Computed values

As4Mg3Rb2Si (space group C222) | r2SCAN+rVV10 shifted to the HSE06 gap | calculated offset of the absorption onset above the band gap 0.38 eV | lowest photon energy with direct absorption coefficient α_dir ≥ 10 μm⁻¹ 2.33 eV | α_dir(589 nm) 1.2 per μm | ideal solar conversion efficiency of a 0.5 micron thick PV cell without phonon-assisted absorption 16.9 %
amorphous Ge52Zr30Al18 oxide | r2SCAN+rVV10 (remark: a learned potential made the glass) | volumetric mass density 4.336 g/cm^3 | tensile modulus 82.1 GPa | mean cationic coordination number ⟨CN⟩ 4.88 | average bond length 1.907 angstrom | ΔEf -2.52 eV atom⁻¹
AcBrFI, Cl on the F site (Cl_F) in a sheet, 1/9 substitution | SOGGA | electron affinity χ 3.08 eV
lanthanum silver antimonide (La2AgSb4) (space group P-4m2) | r2SCAN+rVV10 | imaginary part of the interband dielectric function at 0.5 eV 25 | imaginary part of the interband dielectric function at 0.75 eV 26 | imaginary part of the interband dielectric function at 1 eV 24 | imaginary part of the interband dielectric function at 1.25 eV 12 | imaginary part of the interband dielectric function at 1.5 eV 10 | imaginary part of the interband dielectric function at 2 eV 8.0
CGe6Zr10 (space group P-31m) | r2SCAN meta-GGA | unscreened free-carrier plasma energy ħω_p 2.41 eV | lowest of the three principal unscreened plasma energies 1.84 eV | lowest bulk plasmon energy 17.78 eV | αs (opaque sample) 50 % | daylight transmission at 10 nm thickness 26 % | spectral width of the hyperbolic regime 0.00 eV
SrCaCu2As2 (space group P-3m1), (10-12) surface, ending in As over Cu | r2SCAN meta-GGA | γ_surf 0.87 J m-2
Sc3Ga5O12 (space group Ia-3d) | r2SCAN shifted to the HSE06 gap | lowest photon energy with direct absorption coefficient α_dir ≥ 10 μm⁻¹ 6.18 eV | α_dir(589 nm) 0.00 per μm | ideal solar conversion efficiency of a 0.5 micron thick PV cell without phonon-assisted absorption 0.0 %
DyScSb (space group P4/nmm) | r2SCAN+rVV10 | absorption cross section per unit volume of a small sphere in water from 400 to 700 nm 15 μm²/μm³ | absorption cross section per unit volume of a small sphere in water from 700 to 1350 nm 7.7 μm²/μm³
francium lithium fluoride (Fr3LiF4) (space group C2/m) | r2SCAN meta-GGA | electron occupation of the 2p subshell per fluorine atom 5.8 | normalized first moment of the occupied F 2p projected density of states about the VBM -0.60 eV
titanium antimonide (Ti3Sb) (space group I4/mcm) | r2SCAN meta-GGA | incompressibility 113 GPa
bismuth molybdenum fluoride (BiMoF6) (space group R-3) | HSE06 hybrid DFT | calculated Eg^dir 3.73 eV
rock-salt magnesium oxide (100)/cubic indium arsenide (110) junction, fit 2 | r2SCAN+rVV10 | interfacial work of separation 0.288 J m-2 | shortest distance across the interface 3.05 angstrom | interfacial dipole energy -0.228 eV
C10H19N2O4P (space group P21) | r2SCAN+rVV10 | electron mass parallel to the b-axis 10 m_0
Cd2P3SbSi2 (space group C2) | r2SCAN meta-GGA | unit cell dimension a 12.18 angstrom | unit-cell parameter b 5.809 angstrom | lattice parameter c 5.922 angstrom | ρ_calc 4.425 g/cm^3 | average nearest-neighbor distance 2.372 angstrom | β angle of the conventional unit cell 117.4 °
Ag2CuCoF6 (space group P21/c) | r2SCAN+U | depth of the opposite-spin VBM below the overall VBM 0.68 eV | CBM offset between the two spin channels 0.96 eV
calcium tin antimonide (CaSn2Sb) (space group P4/mmm) | PET-OMat-S (machine-learned potential) (remark: without LO-TO splitting) | ω_max(Γ) 161 cm-1
lead(111) on an aluminum fluoride (01−12) (rhombohedral trifluoride structure) substrate | r2SCAN+rVV10 (remark: this method failed a lab check: a work of adhesion's change between two substrates) | interfacial work of separation 0.230 J m-2 | work of adhesion (limited to the metal's work of cohesion) 0.234 J m-2 | equilibrium contact angle 120 °
Y2As4O9 (space group P-1) | r2SCAN meta-GGA | elastic constant C45 -0.2 GPa | elastic constant C46 4.7 GPa | elastic constant C56 -4.5 GPa
cubic boron phosphide (110)/tetragonal AlGaAs2(112) [zincblende (110)] junction | r2SCAN+rVV10 | interfacial work of separation 1.59 J m-2 | shortest distance across the interface 2.06 angstrom | interfacial dipole energy 0.908 eV
rubidium gadolinium silver sulfide (RbGd2AgS4) (space group Cmcm) | r2SCAN+rVV10 | TN 6.7 K | T_MFA 12 K | Weiss constant θ -17 K | spin wave (SW) bandwidth WSW 1.0 meV | maximum magnon velocity v_max 0.50 km s⁻¹ | smallest spin wave velocity 0.17 km s⁻¹
SeSiTa (space group P4/nmm) | r2SCAN+rVV10 | total DOS at the Fermi energy calculated with SOC 0.36 per eV per atom
A15 SiV3 (space group Pm-3n) | r2SCAN meta-GGA | single-axis rms displacement u_rms (V, 298 K) 0.071 angstrom | single-axis rms displacement u_rms (Si, 298 K) 0.070 angstrom
ordered Rb0.5Li0.5Sn (space group R-3m) | r2SCAN+rVV10 | ρ_calc 4.22 g/cm^3 | atomisation energy per atom 2.68 eV atom⁻¹ | D(EF) 0.066 per eV per atom
intermetallic Mg5PdIn6 (space group Immm) | r2SCAN meta-GGA | imaginary part of the interband dielectric function at 3 eV 8.4 | imaginary part of the interband dielectric function at 5 eV 2.3
NaBaSbS3 (space group P21/c), electrons | HSE06 with spin–orbit coupling | 600 K Seebeck coefficient when doped to 1e+18 carriers per cubic centimeter -626 μV K⁻¹ | 600 K Seebeck coefficient when doped to 1e+19 carriers per cubic centimeter -428 μV K⁻¹ | 600 K Seebeck coefficient when doped to 1e+20 carriers per cubic centimeter -234 μV K⁻¹ | 600 K Seebeck coefficient when doped to 1e+21 carriers per cubic centimeter -71 μV K⁻¹
orthorhombic Ca3GeO(121)/cubic ruthenium monosilicide (110) junction | r2SCAN+rVV10 | interfacial work of separation 2.10 J m-2 | shortest distance across the interface 2.54 angstrom | interfacial dipole energy -3.08 eV
zirconium iron silicide (ZrFe4Si2) (space group Pnnm) | r2SCAN meta-GGA | incompressibility 149 GPa
intermetallic LaHf2Rh2 (space group I4/mmm) | r2SCAN meta-GGA | Fermi-level density of states 0.81 per eV per atom
Sr2InGa2 (space group P4/mbm) | r2SCAN meta-GGA | intraband plasma frequency 3.90 eV | rms band velocity at the Fermi level 4.66 ×10⁵ m/s | product of resistivity and mean free path 17.4 ×10⁻¹⁶ Ω m² | minimum plasma frequency 2.08 eV | ωp,max 4.54 eV | resistivity–mean free path product along the best axis 13.6 ×10⁻¹⁶ Ω m²
leonardsenite (MgAlF5·2H2O) | r2SCAN meta-GGA | hole effective mass along the b axis 3.8 m_0 | hole effective mass along the c axis 23 m_0 | hole mass along the a-axis 34 m_0
intermetallic Sc3TiCo4 (space group P4/mmm) | r2SCAN with spin–orbit coupling | μ₀M_spin 0.15 T
As2O2Pu3 (space group C2/m) | r2SCAN meta-GGA | volume 20.2 Å³ per atom